{"formula": "phosphorus impurity on the Si site at a graded Si(111)/SiO2 interface", "case": "1.95 × 10¹⁴ atoms per square centimeter", "xc": "DFT (r2SCAN)", "remark": "a nearly equal site gives another shift; includes band bending; an idealized interface; this method failed its lab check", "dopant-induced potential step at the SiO2/Si interface (positive when SiO2 bands rise relative to Si) [eV]": -0.71}
{"formula": "Al in place of Si at the interface of SiO2 on Si(001), model with a dimer", "case": "0.42×10¹⁴ per cm²", "xc": "DFT (r2SCAN)", "remark": "includes band bending; an idealized interface; this method failed its lab check", "dopant-induced potential step at the SiO2/Si interface (positive when SiO2 bands rise relative to Si) [eV]": 0.31}